Cs2ZrSb2 (Ibam)
functional: r2SCAN+rVV10 shifted to the HSE06 gap
refractive index at 589 nm for light polarized along a: 2.46
real part of the refractive index for E ∥ b at 589 nm: 2.48
refractive index n in the crystallographic c direction at λ = 589 nm: 2.73

Cs3H2Br (P-3m1)
functional: r2SCAN+rVV10 shifted to the HSE06 gap
ordinary-ray index of refraction at a wavelength of 589 nm: 1.71
refractive index n in the crystallographic c direction at λ = 589 nm: 1.72

La2MgZrO6 (R-3)
functional: r2SCAN shifted to the HSE06 gap
ordinary-ray index of refraction at a wavelength of 589 nm: 2.09
refractive index n in the crystallographic c direction at λ = 589 nm: 2.01

C₁₂H₁₇N₄O₆P (Pmn2₁)
functional: r2SCAN+rVV10 shifted to the HSE06 gap
refractive index at 589 nm for light polarized along a: 1.74
real part of the refractive index for E ∥ b at 589 nm: 1.70
refractive index n in the crystallographic c direction at λ = 589 nm: 1.82